Simulation summary

Formula; Space group; Theory; Conductivity-to-relaxation-time ratio (undoped, most conductive direction, 900 K) [×10¹⁸ per Ω m s]; Intrinsic conductivity per relaxation time σ/τ at 900 K along the second most conductive axis [×10¹⁸ per Ω m s]; Undoped electrical conductivity over relaxation time along the third principal axis at 900 K [×10¹⁸ per Ω m s]
Ag2In2SiS6; Cc; r²SCAN + spin-orbit coupling; 0.00096; 0.00088; 0.00086